First-principles data

1. Cu5F14Sr2 [C2/c]: DFT (r2SCAN) volume 12 Å³/atom
2. interface of β-AlGaO3 with β-(AlxGa1−x)2O3 (x = 0.125), pseudomorphic on β-AlGaO3(001): a dielectric-dependent hybrid + spin-orbit coupling (remark: this method failed a lab check: barrier for holes) hole barrier from the first layer into the second -0.110 eV
3. Ag7Te2Se2 [Cm]: DFT (r2SCAN) theoretical band gap 0.0 eV
4. AuCuGa2O4 [P-6m2], 300 K: DFT (r2SCAN) frequency below which heat is carried (50%) 66 cm-1, frequency below which heat is carried (90%) 205 cm-1